First-principles data

1. C14H14Cl2N4Pb(102) surface (No. 13), terminated by H over H and CH2Cl, from the bulk band edges: r2SCAN+rVV10 surface electron affinity 3.58 eV
2. ScRhZn4 (F-43m), (110) surface, ending in ScRhZn2 over 2 Zn, from the bulk band edges: HSE06 surface electron affinity 3.11 eV
3. Ba2MnB6O12 (R-3), (01-15) surface, ending in O over O, O and B, from the bulk band edges: HSE06 surface electron affinity 0.71 eV
4. CaMn4Si5O15 (P-1), (1-11) surface, ending in O over Mn (out of MnSiO2), O (out of MnO), Mn (out of MnO), SiO2 (out of MnSiO2), O and O, from the bulk band edges: r2SCAN+U surface electron affinity 2.12 eV
5. GeO (No. 31), freestanding sheet, 2 layers: HISS surface electron affinity 2.91 eV
6. La3Zn3Ge2SbO14 (P321), (01-11) surface, ending in O over Zn, from the bulk band edges: HSE06 surface electron affinity 3.13 eV
7. Pb2Bi2S5, freestanding sheet: TASK electron affinity 4.58 eV
8. CaBi2O4(0001) surface (No. 166), terminated by Bi over O, from the bulk band edges: r2SCAN+rVV10 surface electron affinity 2.15 eV
9. BaCa3Se4(110) surface (No. 123), 9.2 Å film: PBEsol surface electron affinity 2.47 eV
10. MnSiO3 clinopyroxene(100) surface, terminated by a half layer of Mn over 2 O, O and Si, from the bulk band edges: r2SCAN+U surface electron affinity 0.88 eV
11. SrZr(BO3)2(01-12) surface (No. 148), terminated by O over B, O, O and SrZr, from the bulk band edges: HSE06 surface electron affinity 2.04 eV
12. Rb2TiBr6 (Fm-3m), (111) surface, ending in RbBr3 over Ti, from the bulk band edges: r2SCAN+rVV10 surface electron affinity 4.60 eV
13. UBi2O6(11-20) surface (No. 164), 7.7 Å film: PBEsol surface electron affinity 3.80 eV
14. Mg3NF3 (Pm-3m), (210) surface, ending in half a plane of MgF2 over Mg2NF, from the bulk band edges: HSE06 surface electron affinity 1.04 eV
15. wolframite-type MgWO4(110) surface (No. 13), terminated by O over O, from the bulk band edges: HSE06 surface electron affinity 4.72 eV
16. Ba3(BO3)2(10-11) surface (No. 167), terminated by O over BaBO, from the bulk band edges: r2SCAN surface electron affinity -0.85 eV
17. Ba2SeTe(110) surface (No. 123), 6.8 Å film: r2SCAN surface electron affinity 2.14 eV
18. CuAlTeS(011) surface (No. 24), terminated by S over Al, from the bulk band edges: r2SCAN surface electron affinity 4.41 eV
19. CsAcSSe (R3m), (11-20) surface, 6.7 Å film: HSE06 surface electron affinity 1.66 eV
20. Bi2Se3(101) surface (No. 11), terminated by Bi2Se3 over Bi2Se3, from the bulk band edges: r2SCAN+rVV10 surface electron affinity 4.35 eV
21. Ag2HgGeTe3S(110) surface (No. 8), terminated by a half layer of Te over Ag, from the bulk band edges: HSE06 surface electron affinity 5.01 eV
22. NaSrBO3(100) surface (No. 14), terminated by O over O and NaSrB, from the bulk band edges: r2SCAN surface electron affinity 1.02 eV
23. ullmannite-type IrSbSe(110) surface (No. 198), terminated by Se over Ir2SbSe, from the bulk band edges: HSE06 surface electron affinity 3.57 eV
24. Ag2SiS3(001) surface (No. 14), terminated by a half layer of Ag over 2 S, Ag, S, 2 Si, S, Ag, 2 S, 2 Ag and 2 S, from the bulk band edges: HSE06 surface electron affinity 3.57 eV